Simulation summary

orthorhombic HfZrAuN (Cmcm); r²SCAN; ħω_p: 3.26 eV; root mean square (RMS) electron velocity on the Fermi surface: 5.17 ×10⁵ m/s; bulk resistivity × electron mean free path: 25.1 ×10⁻¹⁶ Ω m²; lowest free-carrier plasma energy: 2.49 eV; highest plasma frequency ωp in any direction: 3.93 eV; resistivity–mean free path product along the best axis: 17.9 ×10⁻¹⁶ Ω m²